Computed values

1. tetragonal Sc2ZnSn (space group P4/mmm): r2SCAN meta-GGA calculated band gap 0.00 eV
2. rutile MnF2 (space group P42/mnm): r2SCAN+U calculated band gap 3.65 eV; vs experiment: band gap = 9.0 eV (rutile)